Zr migration by the vacancy mechanism in NiSi2 in Fm-3m (fluorite-type, on Ni's site, paired with a vacancy of Ni) was studied in r2SCAN meta-GGA (remark: In r2SCAN the search met a form with two or more host atoms on other elements' sites, 2.4 eV under the path's top; The r2SCAN search in 96 sites also met a path whose top is at only about 3.2 eV), where its migration barrier (at least along [0 1 1]) equals 3.59 eV.

B hopping between interstitial positions in β-Si3N4 (q=-1) was studied in HSE06 hybrid DFT (remark: this method missed its lab check), where its migration barrier (along [0 0 1]) equals 0.84 eV.

He migration by the interstitial mechanism in HfZrO4 (ordered ferroelectric, charge 0) was studied in RPA+ on r²SCAN's orbitals (remark: this method missed its lab check), where its migration barrier (within the (0 1 0) plane) equals 1.42 eV.

Within HSE06 on a learned potential's paths, Lu vacancy migration in zircon VLuO4 (ion charge: 3, path: the easiest) is found to have a migration barrier of 2.25 eV.

Within r²SCAN on a learned potential's paths, B vacancy migration in hexagonal AlB2 in P6/mmm, hexagonal (path: the easiest) is found to have a migration barrier of 1.92 eV.

Cd vacancy migration in β-CdP2 (ion charge: 2, path: the easiest) was studied in r²SCAN on a learned potential's paths, where its migration barrier equals 0.72 eV.

B migration by the interstitial mechanism in CdTe (zinc-blende, charge +3) was studied in r2SCAN meta-GGA (remark: this method missed its lab check), where its migration barrier (in all three dimensions) equals 1.03 eV.

S hopping between interstitial positions in zinc-blende AlAs (q=-2) was studied in HSE06 hybrid DFT, where its migration barrier (in all three dimensions) equals 1.43 eV.

Within r2SCAN meta-GGA, Mn hopping between interstitial positions in corundum Al2O3 (q=+3, unpaired electrons: 2) (remark: If the spin changes on the way, to 4 unpaired electrons, the barrier in r2SCAN could be as low as 2.45 eV; In HSE06 the form with 4 unpaired electrons is 0.11 eV lower, and its own barrier is 2.27 eV) is found to have a migration barrier (in all three dimensions) of 3.64 eV.

Cd migration by the interstitial mechanism in Cd8Te7Se in F-43m (charge: 2, path: the easiest) was studied in HSE06 on a learned potential's paths, where its migration barrier equals 0.54 eV.

S hopping between interstitial positions in diamond-cubic C (q=0) was studied in RPA+ on HSE06's orbitals (remark: HSE06's own value at that k-point differs by 0.47 eV from that with the cell's usual sampling, so the defect's levels disperse or its state differs), where its migration barrier (in all three dimensions) equals 3.73 eV.

W migration by the interstitial mechanism in BN in F-43m (zinc-blende, charge +2) was studied in r2SCAN meta-GGA, where its migration barrier (in all three dimensions) equals 2.13 eV.